DFT results

crystal & space group & case & theory & remark & result \\
\hline
RbTmBr4 & C2/c & Ba atom occupying a Rb lattice site & the study of a defect in HSE06 (in r2SCAN+rVV10's lattice) & 4f levels left out & HSE06 defect acceptor level above the VBM 4.91 eV; distance of the deepest charge transition level from the closer band edge, calculated with HSE06 0.85 eV; dopant donor ionisation energy from the conduction-band edge calculated with HSE06 0.85 eV \\
2H-silicon carbide & - & In atom occupying a Si lattice site & the study of a defect in HSE06 (on r2SCAN's structures) & - & HSE06 defect acceptor level above the VBM 0.46 eV; distance of the deepest charge transition level from the closer band edge, calculated with HSE06 0.46 eV \\